Within BLYP, V2Sn3Te10 (space group C2/m) (remark: another spin order may be lower) is found to have a net moment per formula unit of 1.91 μB.

Within r2SCAN, Er3Zn6Si2 (space group R-3m) (remark: 4f moments left out) is found to have a net magnetic moment of 0.00 μB/formula unit.

Ti3V2S2Se8 (space group P3m1) was studied in PBE (remark: another spin order may be lower), where its net magnetic moment equals 0.83 μB per formula unit.

Within r2SCAN+U, Ta2NiBa3O9 (space group P-3m1, #164) is found to have a magnetic moment of 0.00 μB/formula unit.

Within PBE, OsMn (space group P63/mmc, #194) is found to have a total spin moment of 0.00 μB per formula unit.

Within PBE, SnSc2Cs2S6 (space group P-31m, #162) is found to have a net moment per formula unit of 0.00 μB.

Within r2SCAN, LuKP2S6 (space group Fdd2, #43) is found to have a M_tot of 0.00 μB per formula unit.

Within r2SCAN, Be2La2O5 (space group C2/c, #15) is found to have a magnetic moment per formula unit of 0.00 μB.

Within optB86b-vdW, TlH2PO4 (space group P1, #1) is found to have a total magnetization per formula unit of 0.00 μ_B.

Within TM, VLaNaO4 (space group P4/nmm, #129) (remark: not the ground state) is found to have a magnetic moment of 1.00 μB/formula unit.

Within r2SCAN+rVV10, TaBa2N3 (space group C2/c, #15) is found to have a total magnetic moment of 0.00 μB per formula unit.

ZrY2C2 (space group P-3m1, #164) was studied in r2SCAN (remark: the magnetic order is undecided), where its total magnetic moment equals 0.42 μB/formula unit.